Computed values

[HSE06 hybrid DFT] Li3Fe2(AsO4)3 [P21/c]: calculated E_g = 4.02 eV